langasite-type catangasite | r²SCAN | unit cell volume (Z = 1): 283.1 Å³ | volume per atom: 12.31 Å³
Y2NiIr6 (R-3m) | r²SCAN | unit cell volume (hexagonal axes): 914.8 Å³ | number of atoms in the cell: 54 | volume per atom: 16.94 Å³
YHfTi2 (Pmm2) | PET-OMat-S (machine-learned potential) | unit cell volume (Z = 1): 88.93 Å³
Hf3Ir5B2 (P4/mbm) | r²SCAN | unit cell volume (20 atoms): 288.0 Å³
LuYIn2O6 (Imm2) | r²SCAN | unit cell volume (Z = 2): 264.4 Å³ | volume per atom: 13.22 Å³
orthorhombic SrNbO3 | r2SCAN+rVV10 | unit cell volume (20 atoms): 259.6 Å³
Hf6Sn2As (P-62m) | r²SCAN | unit cell volume: 188.7 Å³ | number of atoms in the cell: 9
SrPtAs (P-6m2) | GGA-PBEsol | unit cell volume: 69.23 Å³ | number of atoms in the cell: 3